Calculated properties

TaAuAl2 (P4/mmm) by r2SCAN → ε′(633 nm) 5.1, dielectric loss factor ε″ at 633 nm wavelength 15